Computed values

1. Be2NaKF6 (space group P1, No. 1): PBEsol, harmonic ratio of upper to lower edge frequency of the lowest phonon band gap (PBEsol, 1 if no gap) 1.08, harmonic ZPVE at the GGA-PBEsol level 63.7 meV per atom, phonon entropy at 298 K calculated with the PBEsol functional 248 J/(mol K)
2. Pb2BaF6 (space group P-3m1, No. 164): PBEsol, harmonic ratio of upper to lower edge frequency of the lowest phonon band gap (PBEsol, 1 if no gap) 1.17, harmonic ZPVE at the GGA-PBEsol level 29.8 meV per atom, phonon entropy at 298 K calculated with the PBEsol functional 324.0 J/(mol K)
3. CuCs2Sb (space group Cmcm, No. 63), element: Cu: PBEsol, harmonic ratio of upper to lower edge frequency of the lowest phonon band gap (PBEsol, 1 if no gap) 1.43, harmonic ZPVE at the GGA-PBEsol level 14.0 meV per atom, phonon entropy at 298 K calculated with the PBEsol functional 223.6 J/(mol K), harmonic lattice specific heat at 298 K computed with the PBEsol functional 98.0 J/(mol K), Cu-projected mean phonon frequency from PBEsol 110 1/cm
4. Zn3Ir2Th (space group P6/mmm, No. 191), element: Zn: PBEsol, harmonic ratio of upper to lower edge frequency of the lowest phonon band gap (PBEsol, 1 if no gap) 1.16, harmonic ZPVE at the GGA-PBEsol level 24.1 meV per atom, phonon entropy at 298 K calculated with the PBEsol functional 238.8 J/(mol K), harmonic lattice specific heat at 298 K computed with the PBEsol functional 144.0 J/(mol K), Zn-projected mean phonon frequency from PBEsol 167 1/cm, DFT-PBEsol per-axis ⟨u²⟩^(1/2) of Zn at T = 298 K 0.083 Å
5. TaTi2Ge2 (space group P4/mbm, No. 127), element: Ge: PBEsol, harmonic ratio of upper to lower edge frequency of the lowest phonon band gap (PBEsol, 1 if no gap) 1, harmonic ZPVE at the GGA-PBEsol level 38.4 meV per atom, phonon entropy at 298 K calculated with the PBEsol functional 140.5 J/(mol K), Ge-projected mean phonon frequency from PBEsol 209 1/cm, PBEsol ⟨F⟩ of Ge 206 N/m, DFT-PBEsol per-axis ⟨u²⟩^(1/2) of Ge at T = 0 K 0.0354 Å
6. SnPtRh (space group Pnma, No. 62), element: Sn: PBEsol, harmonic ratio of upper to lower edge frequency of the lowest phonon band gap (PBEsol, 1 if no gap) 1, harmonic ZPVE at the GGA-PBEsol level 23.6 meV per atom, phonon entropy at 298 K calculated with the PBEsol functional 120.3 J/(mol K), Sn-projected mean phonon frequency from PBEsol 149 1/cm, PBEsol ⟨F⟩ of Sn 177 N/m, DFT-PBEsol per-axis ⟨u²⟩^(1/2) of Sn at T = 0 K 0.0347 Å
7. NbCsB2O6 (space group Cm, No. 8), element: Cs: PBEsol, harmonic ratio of upper to lower edge frequency of the lowest phonon band gap (PBEsol, 1 if no gap) 1.24, harmonic ZPVE at the GGA-PBEsol level 92.0 meV per atom, phonon entropy at 298 K calculated with the PBEsol functional 211 J/(mol K), Cs-projected mean phonon frequency from PBEsol 50 1/cm, PBEsol ⟨F⟩ of Cs 23 N/m
8. InY3Br3 (space group Pm-3m, No. 221), element: Y: PBEsol, harmonic ratio of upper to lower edge frequency of the lowest phonon band gap (PBEsol, 1 if no gap) 1.09, harmonic ZPVE at the GGA-PBEsol level 21.4 meV per atom, phonon entropy at 298 K calculated with the PBEsol functional 299.6 J/(mol K), Y-projected mean phonon frequency from PBEsol 125 1/cm, PBEsol ⟨F⟩ of Y 94 N/m, DFT-PBEsol per-axis ⟨u²⟩^(1/2) of Y at T = 0 K 0.043 Å
9. Ba2SbI (space group Fm-3m, No. 225): PBEsol, harmonic ratio of upper to lower edge frequency of the lowest phonon band gap (PBEsol, 1 if no gap) 1, harmonic ZPVE at the GGA-PBEsol level 12.9 meV per atom, phonon entropy at 298 K calculated with the PBEsol functional 215.6 J/(mol K), harmonic lattice specific heat at 298 K computed with the PBEsol functional 98.8 J/(mol K)
10. ordered Hf0.5Ti0.5Os (space group P4/mmm, No. 123): PBEsol, harmonic ratio of upper to lower edge frequency of the lowest phonon band gap (PBEsol, 1 if no gap) 1, harmonic ZPVE at the GGA-PBEsol level 32.7 meV per atom, phonon entropy at 298 K calculated with the PBEsol functional 63.0 J/(mol K), harmonic lattice specific heat at 298 K computed with the PBEsol functional 46.8 J/(mol K)
11. UO2Cl2 (space group C2/m, No. 12): PBEsol, harmonic ratio of upper to lower edge frequency of the lowest phonon band gap (PBEsol, 1 if no gap) 1.26, harmonic ZPVE at the GGA-PBEsol level 47.2 meV per atom, phonon entropy at 298 K calculated with the PBEsol functional 170.0 J/(mol K), harmonic lattice specific heat at 298 K computed with the PBEsol functional 106.0 J/(mol K); vs experimental value: UO2Cl2 (Pnma): standard entropy 36 cal/(mol K) (298 K, low-temperature heat capacity), heat capacity 107.86 J/(mol K) (single crystal, 298.15 K, low-temperature calorimetry)
12. Ti6Sb2N (space group P-3m1, No. 164): PBEsol, harmonic ratio of upper to lower edge frequency of the lowest phonon band gap (PBEsol, 1 if no gap) 1.09, harmonic ZPVE at the GGA-PBEsol level 42.4 meV per atom, phonon entropy at 298 K calculated with the PBEsol functional 252.9 J/(mol K), harmonic lattice specific heat at 298 K computed with the PBEsol functional 198.9 J/(mol K)